Computed values

We ran rev-vdW-DF2 on ZrSn4S8Se2 in P3m1 and found that its unit cell volume (Z = 1) is 353.1 Å³.
When BaCuTe2 in I-4m2 is calculated with r2SCAN, the unit cell volume (Z = 2) is 243.9 Å³ and the volume per atom is 30.48 Å³.